Calculated properties

Crystal & Symmetry & Method & Thermal pressure at 300 K (a) [MPa/K] & Thermal pressure at 300 K (b) [MPa/K] & Thermal pressure at 300 K (c) [MPa/K] \\
\hline
defect chalcopyrite ZnAl$_{2}$Se$_{4}$ & - & DFT (r2SCAN) & 1.1 & 1.1 & 1.1 \\
tetragonal Hf$_{5}$Te$_{4}$ & I4/m & DFT (r2SCAN) & 2.7 & 2.7 & 2.8 \\
B33 HfPt & Cmcm & DFT (r2SCAN) & 4.7 & 3.3 & 5.1 \\
brookite TiO$_{2}$ & - & DFT (r2SCAN) & 4.7 & 3.6 & 3.3 \\
hexagonal LaPdIn & P-62m & DFT (r2SCAN) & 3.4 & 3.4 & 3.3 \\